First-principles data

## CuGa (#123)
DFT (r2SCAN) results
volume of the unit cell: 140.2 Å³
number of atoms in the cell: 10

## CuSe2O5 (Pbcn)
r2SCAN+U results
volume of the unit cell (Z = 4): 421.8 Å³
volume per atom: 13.18 Å³

## Zr5Zn (P4/mmm)
r2SCAN+SOC results
unit cell volume: 130.9 Å³
number of formula units Z: 1
volume per atom: 21.81 Å³

## HfFeSi₃ (#187)
DFT (r2SCAN) results
cell volume V: 72.75 Å³
number of formula units Z: 1

## Cs₂HgGeSe₄ (#121)
PET-OMAD-S (machine-learned potential) results
unit cell volume (Z = 2): 501.6 Å³

## Os(NH₃)₄(NO)Cl₃ (#107)
r2SCAN+rVV10 results
cell volume V: 448.4 Å³
number of formula units Z: 2

## LiAc₂PtO₆ (#14)
DFT (r2SCAN) results
unit cell volume: 254.4 Å³
number of formula units Z: 2
volume per atom: 12.72 Å³

## Ca₂AlPN₄ (#59)
hybrid DFT (HSE06) results
unit-cell volume: 194.9 Å³
number of atoms in the cell: 16

## Ca₂Al₃ (#71)
DFT (PBEsol) results
cell volume: 239.9 Å³
number of formula units Z: 2

## Hf2FeSi2 (P4/mbm)
DFT (r2SCAN) results
unit cell volume (Z = 2): 158.4 Å³

## Y₂In₂AlN₅ (#166)
PET-OMAD-S (machine-learned potential) results
unit cell volume (hexagonal axes): 371.2 Å³
number of atoms in the cell: 30

## copper(III) fluoride (#12)
PET-OMat-S+D3(BJ) (machine-learned potential) results
unit cell volume: 200.9 Å³
number of formula units Z: 4